Computed values

Crystal & Space group & Functional & Result \\
\hline
BaPtTeO6 & P312 & r2SCAN + SOC & magnitude of the valence-band spin splitting 180 meV; spin splitting Δ$_{CB}$ 110 meV \\
C$_{5}$H$_{5}$F$_{5}$O$_{2}$Zn & P$\bar{1}$, triclinic & r2SCAN + SOC & magnitude of the valence-band spin splitting 0.00 meV; valence-band spin-splitting constant 0.00 eV Å; spin splitting Δ$_{CB}$ 0.00 meV; linear spin-splitting coefficient of the conduction band 0.00 eV Å \\
Ac$_{2}$TlNaTe$_{4}$ & P2/m, monoclinic & r2SCAN + SOC & magnitude of the valence-band spin splitting 0.00 meV; valence-band spin-splitting constant 0.00 eV Å; spin splitting Δ$_{CB}$ 0.00 meV; linear spin-splitting coefficient of the conduction band 0.00 eV Å \\
Mg$_{3}$Ca$_{4}$Sr$_{2}$Ba$_{3}$Si$_{6}$O$_{24}$ & P3, trigonal & r2SCAN + SOC & magnitude of the valence-band spin splitting 2 meV; spin splitting Δ$_{CB}$ 0.00 meV \\
SrHfS$_{3}$ (strontium hafnium sulfide) & P2$_{1}$/m, monoclinic & r2SCAN + SOC & magnitude of the valence-band spin splitting 0.00 meV; valence-band spin-splitting constant 0.00 eV Å; spin splitting Δ$_{CB}$ 0.00 meV; linear spin-splitting coefficient of the conduction band 0.00 eV Å \\
Na2Mg2FeH8 & Pbam & r2SCAN + SOC & magnitude of the valence-band spin splitting 0.00 meV; valence-band spin-splitting constant 0.00 eV Å; spin splitting Δ$_{CB}$ 0.00 meV; linear spin-splitting coefficient of the conduction band 0.00 eV Å \\
YBa$_{2}$HO$_{3}$ & P4/nmm, tetragonal & r2SCAN + SOC & magnitude of the valence-band spin splitting 0.00 meV; valence-band spin-splitting constant 0.00 eV Å; spin splitting Δ$_{CB}$ 0.00 meV; linear spin-splitting coefficient of the conduction band 0.00 eV Å \\
Ag2GeSiSe4 & Pmn21 & r2SCAN + SOC & magnitude of the valence-band spin splitting 46 meV; valence-band spin-splitting constant 1.1 eV Å; spin splitting Δ$_{CB}$ 0.00 meV \\
C12H24MgO2 & P-1 & r2SCAN + SOC & magnitude of the valence-band spin splitting 0.00 meV; valence-band spin-splitting constant 0.00 eV Å; spin splitting Δ$_{CB}$ 0.00 meV; linear spin-splitting coefficient of the conduction band 0.00 eV Å \\
SnPdSr$_{2}$O$_{6}$ & P2$_{1}$/c, monoclinic & r2SCAN + SOC & magnitude of the valence-band spin splitting 0.00 meV; valence-band spin-splitting constant 0.00 eV Å; spin splitting Δ$_{CB}$ 0.00 meV; linear spin-splitting coefficient of the conduction band 0.00 eV Å \\
C17H20O & Cc & r2SCAN + SOC & magnitude of the valence-band spin splitting 0.00 meV; spin splitting Δ$_{CB}$ 0.00 meV \\
SnCsICl$_{2}$ & P2$_{1}$/m, monoclinic & r2SCAN + SOC & magnitude of the valence-band spin splitting 0.00 meV; valence-band spin-splitting constant 0.00 eV Å; spin splitting Δ$_{CB}$ 0.00 meV; linear spin-splitting coefficient of the conduction band 0.00 eV Å \\
rhombohedral BiBa$_{2}$SbO$_{6}$ & - & r2SCAN + SOC & magnitude of the valence-band spin splitting 0.00 meV; valence-band spin-splitting constant 0.00 eV Å; spin splitting Δ$_{CB}$ 0.00 meV; linear spin-splitting coefficient of the conduction band 0.00 eV Å \\
RbFrTe$_{5}$ & Cm, monoclinic & r2SCAN + SOC & magnitude of the valence-band spin splitting 1 meV; valence-band spin-splitting constant 0.08 eV Å; spin splitting Δ$_{CB}$ 37 meV \\
WHfNa$_{2}$O$_{6}$ & R$\bar{3}$, rhombohedral & r2SCAN + SOC & magnitude of the valence-band spin splitting 0.00 meV; valence-band spin-splitting constant 0.00 eV Å; spin splitting Δ$_{CB}$ 0.00 meV; linear spin-splitting coefficient of the conduction band 0.00 eV Å \\